[r²SCAN with the gap of HSE06, with independent particles] MgBe5N4 (#186): highest principal long-wave refractive index = 2.12, energy of the single oscillator that stands for its dispersion = 10.1 eV
[r²SCAN with the gap of HSE06, with independent particles] ordered Hf0.5Ti0.5O2 (#18): highest principal long-wave refractive index = 2.25, energy of the single oscillator that stands for its dispersion = 7.7 eV
[r²SCAN with the gap of HSE06, with independent particles] La2O2Te (#139): highest principal long-wave refractive index = 2.49, energy of the single oscillator that stands for its dispersion = 5.7 eV